Compound  Symmetry  Functional  Result
Ba2Pd2Al3  C2/m  r2SCAN  ε2 at 3 eV excluding the intraband (Drude) term 9.0; ε2 at 5 eV excluding the intraband (Drude) term 4.8
Pt2Ag3Zn4  C2/m  r2SCAN  ε2 at 0.5 eV excluding the intraband (Drude) term 76; ε2 at 0.75 eV excluding the intraband (Drude) term 56; ε2 at 1 eV excluding the intraband (Drude) term 39; ε2 at 1.25 eV excluding the intraband (Drude) term 21; ε2 at 1.5 eV excluding the intraband (Drude) term 17; ε2 at 2 eV excluding the intraband (Drude) term 8.2